LiO8 (space group F222, orthorhombic) | SevenNet-l3i5 (machine-learned potential) | formation enthalpy -0.3 eV atom⁻¹
La2MnSnO6 (space group R-3, rhombohedral) | r²SCAN+U | formation enthalpy -2.9 eV atom⁻¹